Formula & Symmetry & Case & Theory & Remark & Result \\
\hline
indium plutonium oxide InPuO$_{4}$ & No. 65 & - & r²SCAN & - & net magnetic moment μ 0.00 μ_B/atom \\
amorphous SiO2 & - & Se on O's site, mean over sites & r²SCAN & the same calculation in HSE06 failed its lab check; a learned potential made the glass & ε(2+/+) − E$_{v}$ -0.45 eV; ε(+/0) − E$_{v}$ 1.09 eV; ε(0/-) − E$_{v}$ 6.39 eV \\
Na5GaGe2 & P21/m & - & r²SCAN with spin–orbit coupling & The undoped crystal's own electrons and holes change the coefficient by 10 μV/K or more up to 10¹⁹ per cm³ at 600 K and up to 10²⁰ at 900 K, and the second set's often at heavier doping and lower temperature too. Those values, of which some even have their sign reversed, hang on the gap, and on giving electrons and holes the same relaxation time. r2SCAN usually makes a gap too narrow. HSE06 gives these bands a gap of 0.38 eV & Seebeck coefficient at zero doping and 300 K with 1/τ(E) ∝ DOS(E) -675 μV K⁻¹; Seebeck coefficient at zero doping and 600 K with 1/τ(E) ∝ DOS(E) -326 μV K⁻¹; Seebeck coefficient at zero doping and 900 K with 1/τ(E) ∝ DOS(E) -218 μV K⁻¹ \\
KPu4Cl12 & Im-3 & - & r²SCAN+U & - & J$_{s}$ 0.43 T; spin polarization of the density of states at the Fermi level 100 % \\
zinc tantalum oxide Zn$_{4}$Ta$_{2}$O$_{9}$ & No. 165 & (10$\bar{1}$1) face, terminated by O (out of 3 O) over Zn (out of Zn$_{2}$Ta), O, 2 O, ZnTa (out of Zn$_{2}$Ta), 2 O (out of 3 O) and Zn$_{2}$Ta, from the bulk band edges & HSE & - & surface electron affinity χ 3.09 eV \\
strontium gallium molybdenum oxide SrGaMoO$_{5}$ & No. 15 & - & r²SCAN+U & - & net magnetic moment μ 0.00 μ_B/atom \\
Hf-Zr-V-Sn compound HfZr$_{3}$V$_{4}$Sn$_{4}$ & No. 38 & - & HSE03 & doubtful: the cells may differ in a second way, such as a distortion that only some of them made, so their differences needn't come from the stated change & D(E) averaged from about 0.4 eV below to about 0.4 eV above E$_{F}$ 0.495 states/eV per atom \\
BaSiN$_{2}$ & No. 64 & V$_\text{Ba}$ & r²SCAN with HSE06 band edges & further charges may be stable & number of unpaired electrons (q = -1) 1; number of unpaired electrons (q = -2) 0.00 \\
Sc-Mn-Pd compound ScMnPd$_{2}$ & No. 123 & - & r²SCAN & - & Re(ε) at 633 nm -0.44; imaginary relative permittivity (2nk) at 633 nm 14 \\
HfO2 & Pca21 & N on O's site, site 4a at 0.13 0.43 0.36 & HSE & further charges may be stable & ZPL of the conduction-band-to-defect transition (initial charge state 0) 3.79 eV; reorganization energy for electron capture by the q = 0 defect 1.27 eV; average phonon energy ⟨ħω⟩ for electron trapping at a defect of charge 0 51 meV; lower-bound estimate of the Huang–Rhys parameter S for electron trapping in charge state 0 24.6; classical barrier for electron capture by multiphonon emission at a center of charge 0 1.26 eV; E$_{em}$ (radiative e⁻ capture, initial charge 0) 2.53 eV \\
Fe-Co-Al compound Fe$_{3}$CoAl$_{4}$ & No. 139 & - & r²SCAN & - & volume per atom 12.2 Å^3/atom \\
hafnium ruthenium phosphide HfRu$_{6}$P$_{4}$ & No. 187 & - & r²SCAN & - & average volume of hafnium atoms by Bader partitioning 13.1 Å^3; average volume of ruthenium atoms by Bader partitioning 14.2 Å^3; average volume of phosphorus atoms by Bader partitioning 12.9 Å^3 \\
praseodymium chromium germanide PrCrGe$_{3}$ & No. 194 & - & r²SCAN & - & stiffness coefficient c$_{11}$ 181 GPa; stiffness coefficient c$_{12}$ 63.6 GPa; stiffness coefficient c$_{13}$ 32.7 GPa; stiffness coefficient c$_{33}$ 130 GPa; stiffness coefficient c$_{44}$ 43.8 GPa \\
Y-Au-Al compound YAu$_{2}$Al$_{2}$ & No. 139 & (100) face, film thickness 6.1 Å & r²SCAN+D3(BJ) & - & D(E) averaged from about 0.2 eV below to about 0.2 eV above E$_{F}$ 0.668 states/eV per atom \\
Nb-Mo-Cr compound Nb$_{2}$MoCr & No. 123 & - & r²SCAN & - & DOS(E$_{F}$) 0.79 per eV per atom \\
K₂Na₂US₄ & C2/m & - & r²SCAN+rVV10 & - & hull distance 56 meV/atom; atomization energy per atom 4.03 eV per atom; density 3.16 g/cm3; SOC-corrected formation energy -1.537 eV per atom \\